Calculated properties

Formula, Symmetry, Method, Result
Yb3Sn5, Cmcm, DFT (r2SCAN), average Yb Bader charge 1.31 e; average Sn Bader charge -0.79 e
Mg3Ni2Ag, P4/mmm, DFT (r2SCAN), average Mg Bader charge 1.55 e; average Ni Bader charge -1.73 e; average Ag Bader charge -1.20 e
C14H18N4, Pc, r²SCAN+rVV10, average C Bader charge 0.21 e; average H Bader charge 0.06 e; average N Bader charge -1.00 e
PuC10O2N2H10Cl4, P-1, r²SCAN+rVV10, average N Bader charge -1.35 e; average H Bader charge 0.23 e; average Pu Bader charge 2.59 e; average C Bader charge 0.21 e; average O Bader charge -0.78 e; average Cl Bader charge -0.67 e
CaGaAl, C2/m, DFT (r2SCAN), average Ca Bader charge 1.32 e; average Ga Bader charge -1.52 e; average Al Bader charge 0.20 e
SrCl2·2H2O, C2/c, r²SCAN+rVV10, average Sr Bader charge 1.67 e; average O Bader charge -1.27 e; average H Bader charge 0.61 e; average Cl Bader charge -0.79 e
TlTbS2, R-3m, r²SCAN+rVV10, average Tl Bader charge 0.62 e; average Tb Bader charge 1.94 e; average S Bader charge -1.28 e
Hf3TiZn2, P4/mmm, DFT (r2SCAN), average Hf Bader charge 0.59 e; average Ti Bader charge 0.46 e; average Zn Bader charge -1.12 e
Ru4Al13, C2/m, DFT (r2SCAN), average Ru Bader charge -4.87 e; average Al Bader charge 1.50 e
Nd2Zn3Ge6, Cmcm, DFT (r2SCAN), average Nd Bader charge 1.49 e; average Zn Bader charge 0.11 e; average Ge Bader charge -0.55 e
MgFeO(PO4), Cc, r²SCAN+U, average Mg Bader charge 1.78 e; average Fe Bader charge 1.97 e; average P Bader charge 3.88 e; average O Bader charge -1.53 e
Na2Li(NH2)3, P42/m, DFT (r2SCAN), average Na Bader charge 0.86 e; average Li Bader charge 0.88 e; average N Bader charge -1.44 e; average H Bader charge 0.29 e
LaNiSi3, Cmmm, DFT (r2SCAN), average La Bader charge 1.44 e; average Ni Bader charge -0.72 e; average Si Bader charge -0.24 e
SrBi4Ti4O15, Cmc2_1, DFT (r2SCAN), average Sr Bader charge 1.62 e; average Bi Bader charge 1.99 e; average Ti Bader charge 2.31 e; average O Bader charge -1.26 e
VO(PO4), C2/m, r²SCAN+rVV10, average V Bader charge 2.35 e; average P Bader charge 3.89 e; average O Bader charge -1.25 e
Li2AgPuBr8, P-1, r²SCAN+U, average Li Bader charge 0.91 e; average Ag Bader charge 0.65 e; average Pu Bader charge 2.11 e; average Br Bader charge -0.57 e
C8H8Br2N2O3, Cc, r²SCAN+rVV10, average C Bader charge 0.24 e; average H Bader charge 0.15 e; average O Bader charge -0.71 e; average N Bader charge -0.40 e; average Br Bader charge -0.09 e
L12 CrPd3, -, DFT (r2SCAN), average Cr Bader charge 1.02 e; average Pd Bader charge -0.34 e
C24H24F6PS16, P-1, r²SCAN+rVV10, average C Bader charge -0.18 e; average H Bader charge 0.06 e; average P Bader charge 3.99 e; average S Bader charge 0.24 e; average F Bader charge -0.83 e
Ruddlesden-Popper Sr2ZrO4, I4/mmm, DFT (r2SCAN), average Sr Bader charge 1.60 e; average Zr Bader charge 2.62 e; average O Bader charge -1.46 e
CaPd3Ge, P4mm, DFT (r2SCAN), average Ca Bader charge 1.45 e; average Pd Bader charge -0.55 e; average Ge Bader charge 0.19 e
CsFeMo2O8, P-3, r²SCAN+U, average Cs Bader charge 0.91 e; average Fe Bader charge 2.06 e; average Mo Bader charge 2.76 e; average O Bader charge -1.06 e
Li2SrPbCl6, R3, r²SCAN+rVV10, average Li Bader charge 0.91 e; average Sr Bader charge 1.65 e; average Pb Bader charge 1.35 e; average Cl Bader charge -0.80 e
Mn6Ga5, P6_3/mmc, DFT (r2SCAN), average Mn Bader charge 0.34 e; average Ga Bader charge -0.41 e
PoAt2Br6, C2/c, r²SCAN+rVV10, average Po Bader charge 1.61 e; average At Bader charge 0.34 e; average Br Bader charge -0.38 e
Ca2RuN3, Cmce, DFT (r2SCAN), average Ca Bader charge 1.48 e; average Ru Bader charge 1.25 e; average N Bader charge -1.41 e
Ca2Pd4Ga3Ge, P-4m2, DFT (r2SCAN), average Ca Bader charge 1.45 e; average Pd Bader charge -0.88 e; average Ga Bader charge 0.23 e; average Ge Bader charge -0.05 e
CsTl2ScF6, P21/c, DFT (r2SCAN), average Cs Bader charge 0.91 e; average Tl Bader charge 0.87 e; average Sc Bader charge 2.23 e; average F Bader charge -0.81 e
RbAu4In2, I4/mcm, DFT (r2SCAN), average Rb Bader charge 0.75 e; average Au Bader charge -0.55 e; average In Bader charge 0.72 e
C12H8MnN2Se3Sn, P-1, r²SCAN+rVV10, average N Bader charge -1.37 e; average H Bader charge 0.09 e; average Mn Bader charge 1.26 e; average Sn Bader charge 1.28 e; average C Bader charge 0.17 e; average Se Bader charge -0.84 e
ZrIr4Zn2Ge, P4/mmm, DFT (r2SCAN), average Zr Bader charge 1.84 e; average Ir Bader charge -0.89 e; average Zn Bader charge 0.53 e; average Ge Bader charge 0.66 e
Pu2Cl8F, P-1, r²SCAN+rVV10, average Pu Bader charge 2.34 e; average Cl Bader charge -0.49 e; average F Bader charge -0.74 e